crystal	space group	theory	result
TiNb₂CN₂	P-3m1	hybrid DFT (HSE06)	unit-cell volume (6 atoms) 61.94 Å³; volume per atom 10.32 Å³
Ge₂BiScO₅	P3m1	rev-vdW-DF2	unit cell volume (9 atoms) 130.7 Å³
Au₂RuTe₃	Cm	r2SCAN+rVV10	volume of the conventional unit cell 3530 Å³; number of atoms in the cell 156
Cu₂ZnMnIn₂O₆	Pm	r2SCAN+U	cell volume V (Z = 1) 151.3 Å³; volume per atom 12.61 Å³